Calculated properties

(11-20)-oriented rhombohedral ordered ZnS<sub>0.25</sub>Se<sub>0.5</sub>Te<sub>0.25</sub> surface (R3m), slab thickness = 6.0 Å
functional: DFT-r2SCAN
surface electron affinity (EA): 3.47 eV

(1 1 0)-oriented antifluorite Mg<sub>2</sub>C surface, slab thickness = 11.5 Å
functional: HISS
surface electron affinity (EA): 2.91 eV

(10-10)-oriented hexagonal ordered Ba<sub>0.5</sub>Ca<sub>0.5</sub>As surface (P-6m2), outermost layer Ba, subsurface 2 As, from the bulk band edges
functional: DFT-HSE06
surface electron affinity (EA): 1.44 eV

(0 1 1)-oriented orthorhombic Ba<sub>3</sub>SiO surface (Imma), outermost layer a half-occupied layer of Ba, subsurface Si, from the bulk band edges
functional: r²SCAN+rVV10
surface electron affinity (EA): 2.44 eV

(0 1 0)-oriented monoclinic AlGa<sub>2</sub>AsSe<sub>3</sub> surface (Cm), slab thickness = 7.7 Å
functional: WC
remark: doubtful: the cells may differ in a second way, such as a distortion that only some of them made, so their differences needn't come from the stated change
surface electron affinity (EA): 4.25 eV

(10-10)-oriented 2H-CuYO<sub>2</sub> surface (P6<sub>3</sub>/mmc), outermost layer CuO<sub>2</sub>, subsurface 2 Y, from the bulk band edges
functional: DFT-HSE06
surface electron affinity (EA): 1.82 eV

(1 1 0)-oriented orthorhombic Ca<sub>5</sub>Te<sub>3</sub>O<sub>14</sub> surface (Cmce), outermost layer Ca, subsurface a half-occupied layer of Ca<sub>2</sub>O<sub>2</sub> and O, from the bulk band edges
functional: DFT-HSE06
surface electron affinity (EA): 2.67 eV

(0 0 1)-oriented triclinic BaRe<sub>2</sub>O<sub>8</sub>·H<sub>2</sub>O surface (P-1), outermost layer a half-occupied layer of H, subsurface a half-occupied layer of O, a half-occupied layer of H and 2 O, from the bulk band edges
functional: DFT-r2SCAN
surface electron affinity (EA): 3.31 eV

ullmannite-type IrSbSe (P213), (110) surface, ending in Se over Ir2SbSe, from the bulk band edges
functional: DFT-r2SCAN
surface electron affinity (EA): 3.95 eV

(0 1 0)-oriented triclinic RbZn<sub>2</sub>HP<sub>2</sub>O<sub>8</sub> surface (P-1), outermost layer O, subsurface ZnO, from the bulk band edges
functional: DFT-HSE06
surface electron affinity (EA): 1.78 eV

(0 0 1)-oriented triclinic V<sub>2</sub>Zn<sub>2</sub>O<sub>7</sub> surface (P-1), outermost layer O, subsurface O and Zn, from the bulk band edges
functional: DFT-r2SCAN
surface electron affinity (EA): 4.98 eV

(11-20)-oriented rhombohedral AlZnAsSe surface (R3m), slab thickness = 6.0 Å
functional: HSE12s
surface electron affinity (EA): 4.32 eV